First-principles data

BaSrPd$_{2}$In$_{4}$ (space group Amm2) by r2SCAN meta-GGA => average Ba Bader charge 1.19 e, average Sr Bader charge 1.37 e, average Pd Bader charge -1.03 e, average In Bader charge -0.13 e
Pd$_{3}$Bi$_{2}$P (space group Cmcm) by r2SCAN meta-GGA => average Pd Bader charge -0.28 e, average Bi Bader charge 0.41 e, average P Bader charge 0.02 e
Cs$_{2}$Np$_{2}$O$_{7}$ (space group C2/m) by r2SCAN+U => average Cs Bader charge 0.90 e, average Np Bader charge 2.84 e, average O Bader charge -1.07 e
Ca$_{3}$Au$_{4}$Sn$_{2}$ (space group C2/m) by r2SCAN meta-GGA => average Ca Bader charge 1.44 e, average Au Bader charge -1.08 e, average Sn Bader charge 0.00 e
Sr$_{6}$SnGe$_{2}$ (space group Immm) by r2SCAN meta-GGA => average Sr Bader charge 1.19 e, average Sn Bader charge -2.31 e, average Ge Bader charge -2.03 e
SrLa$_{3}$O$_{4}$Se$_{3}$ (space group Amm2) by r2SCAN meta-GGA => average Sr Bader charge 1.58 e, average La Bader charge 2.04 e, average O Bader charge -1.37 e, average Se Bader charge -0.74 e
Nb$_{2}$Si$_{2}$O$_{8}$(SO$_{4}$) (space group Cc) by r2SCAN meta-GGA => average Nb Bader charge 3.00 e, average Si Bader charge 3.34 e, average S Bader charge 4.17 e, average O Bader charge -1.40 e
Mg$_{2}$IrGe$_{2}$ (space group C2/m) by r2SCAN meta-GGA => average Mg Bader charge 1.61 e, average Ir Bader charge -1.93 e, average Ge Bader charge -0.64 e
Ba$_{3}$LaNb$_{2}$O$_{9}$ (space group P$\bar{3}$m1) by r2SCAN meta-GGA => average Ba Bader charge 1.58 e, average La Bader charge 2.05 e, average Nb Bader charge 2.68 e, average O Bader charge -1.35 e
Sr2Pd4Sb3 (space group Cmce) by r2SCAN meta-GGA => average Sr Bader charge 1.38 e, average Pd Bader charge -0.60 e, average Sb Bader charge -0.12 e
Pd$_{3}$Sn$_{2}$S$_{2}$ (space group I2$_{1}$3) by r2SCAN meta-GGA => average Pd Bader charge -0.16 e, average Sn Bader charge 0.80 e, average S Bader charge -0.56 e
C$_{20}$H$_{22}$Mo$_{2}$N$_{2}$O$_{8}$ (space group P$\bar{1}$) by r2SCAN+rVV10 => average N Bader charge -1.33 e, average H Bader charge 0.07 e, average Mo Bader charge 1.49 e, average C Bader charge 0.41 e, average O Bader charge -1.24 e